Computed values

Co1 O6 V2 [C2/m, monoclinic] was studied in DFT (PBEsol), where its cell volume V equals 224.7 Å³ and its number of formula units Z equals 2.